Compound  Space group  Functional  Result
Mn2Ir2Co2GaSi  No. 115  r2SCAN  unit-cell volume 100.7 Å³; number of atoms in the cell 8
Pt3Cd7  No. 44  r2SCAN  unit-cell volume 1767 Å³; number of formula units Z 8